formula; symmetry; system; functional; result
6H SiC(101̄0)/Pmc2₁ AlGaN₂(010) [wurtzite (10-10)] interface; -; -; r2SCAN+rVV10; "work of separation 4.20 J/m²; shortest distance across 1.75 Å; interface dipole 1.33 eV"
Sr2ZnP2; Cmc21; Sr on Zn's site, in the growth that favours it most; r2SCAN+rVV10 with HSE06 band edges; formation energy with Fermi level at valence band top (charge 0) 1.31 eV
sapphire (alumina); -; Y_Al–Zn_Al center; PBE0; "binding energy (positive if they attract) (Y_Al(+1) + Zn_Al(+1) → Y_Al–Zn_Al(+2)) 0.18 eV; binding energy (positive if they attract) (Y_Al(0) + Zn_Al(+1) → Y_Al–Zn_Al(+1)) 0.48 eV; binding energy (positive if they attract) (Y_Al(0) + Zn_Al(0) → Y_Al–Zn_Al(0)) 0.34 eV; binding energy (positive if they attract) (Y_Al(0) + Zn_Al(-1) → Y_Al–Zn_Al(-1)) 0.08 eV"
FePd6Au; C2/m; -; r2SCAN+DMFT at 600 K with a fixed double counting, paramagnetic; "paramagnet's gap by DMFT 0.0 eV; largest instantaneous local moment along one axis by DMFT 3.19 μB; paramagnet's largest lasting local moment along one axis by DMFT 3.10 μB"
Zr4FePd; P4/mmm; -; PBEsol; net magnetic moment 0.1 μB per atom
Pd₂AcSr; Amm2; -; r2SCAN; states at Fermi level with spin-orbit coupling 0.52 per eV per atom
tellurium dioxide (TeO₂); C2/c; point defect Hᵢ; r2SCAN+rVV10 with HSE06 band edges; "zero phonon line (hole capture at charge 0) 2.63 eV; relaxation energy (hole capture at charge 0) 1.39 eV; mean phonon energy (hole capture at charge 0) 44 meV; lower bound on the Huang Rhys factor (hole capture at charge 0) 31.8; classical barrier to nonradiative capture (hole capture at charge 0) 0.28 eV; emission peak if radiative (hole capture at charge 0) 1.24 eV"
HfZnS₃; R3̄; at 6 gigapascals; r2SCAN; volume 19 Å³ per atom
P6₃/mmc Zn(0001)/Pm3̄m NbRh₃(111) interface, coincidence cell 2; -; -; r2SCAN+rVV10; "work of separation 3.20 J/m²; shortest distance across 2.44 Å; contact potential -0.813 eV"
GaRh₂CaGe; I4mm; -; PET-OMat-S (machine-learned potential); bulk modulus 94 GPa
NpCsI₆; R3̄m; -; r2SCAN+U; "nearest neighbours (Np–I) 2.99 Å; nearest neighbours (Cs–I) 4.05 Å"
RhPO₅; C2/c; point defect V_O× (site 1 of 3), 28-atom host supercell; r2SCAN+D3(BJ); "density of states within about 0.4 eV of the Fermi level 0.350 states/eV per atom; spin polarisation near the Fermi level -40.14 %; net spin moment of the cell 3.992 μB; largest spin moment on one atom 0.689 μB"